First-principles data

[DFT-r2SCAN] AsCaGeRu2 [I4mm]: n(As 4s) per atom summed over filled states = 1.6, mean energy of the filled arsenic 4s states measured from the Fermi level = -12.09 eV, n(As 4p) per atom summed over filled states = 3.6, mean energy of the filled arsenic 4p states measured from the Fermi level = -4.42 eV